## Ag2Au4Al [Cmmm]
r2SCAN meta-GGA results
real relative permittivity (n² − k²) at 633 nm: -21
imaginary part of the dielectric function at 633 nm: 13

## Tl2Sc2TeS6 [C2/m, monoclinic]
r2SCAN+rVV10 results
thallium phonon band centre: 42 1/cm
scandium phonon band centre: 204 1/cm
tellurium phonon band centre: 120 1/cm
sulfur phonon band centre: 215 1/cm

## MgTe [R-3m]
rMS-RPBEl results
computed E_gap: 2.50 eV
experiment: MgTe (phase not stated): band gap = 3.49 eV

## MgBeS2 [I-42d], interstitial H
DD-RSH-CAM results
(+/-) charge transition level above the VBM: 2.91 eV
(+/-) charge transition level below the CBM: 2.09 eV

## Hf2Ru3Ga2 [C2/m]
r2SCAN meta-GGA results
number of 5d electrons per hafnium atom in filled states: 2.8
DOS-weighted average of E − EF over occupied Hf 5d states: -2.73 eV
number of 4d electrons per ruthenium atom in filled states: 7.4
DOS-weighted average of E − EF over occupied Ru 4d states: -2.36 eV
number of 4s electrons per gallium atom in filled states: 1.0
DOS-weighted average of E − EF over occupied Ga 4s states: -7.28 eV

## CuNi2O4 [Fd-3m, cubic]
r2SCAN+U results
color coordinate L*: 58
a*: 19
C* (CIELAB color): 19

## ZrPtSi3 [P2/m]
r2SCAN meta-GGA results
partial DOS of Zr 4d states at EF per eV and Zr atom: 0.52
partial DOS of Pt 5d states at EF per eV and Pt atom: 0.10
partial DOS of Si 3p states at EF per eV and Si atom: 0.13

## film of La2O3(0001) [P-3m1] on W(111) [Im-3m]
r2SCAN+rVV10 results
remark: this method missed its lab check
out-of-plane optical permittivity ε∞,⊥ of the film: 4.42

## BaZn(CN2)2 [Pbca, orthorhombic], (001)-oriented surface, N termination above C, from the bulk band edges
HSE06 hybrid DFT results
surface ionization energy: 6.74 eV

## CuScOTe [P4/nmm, tetragonal]
r2SCAN meta-GGA results
one-dimensional rms displacement of Cu atoms at 298 K: 0.129 angstrom
one-dimensional rms displacement of Sc atoms at 298 K: 0.086 angstrom
one-dimensional rms displacement of O atoms at 298 K: 0.084 angstrom
one-dimensional rms displacement of Te atoms at 298 K: 0.106 angstrom

## Ba2PuO5(OH) [P1, triclinic]
r2SCAN shifted to the HSE06 gap results
refractive index extrapolated to infinite wavelength: 2.00
clamped-ion dielectric permittivity ε(∞): 4.02
refractive index at 589 nm: 2.08
zero-frequency electronic birefringence Δn(0): 0.108
refractive-index anisotropy at 589 nm: 0.091
Vd: 15

## film of WN(10-12) [P-6m2] on ZrO2(001) [P4_2/nmc]
r2SCAN+rVV10 results
minimum interfacial distance: 1.87 angstrom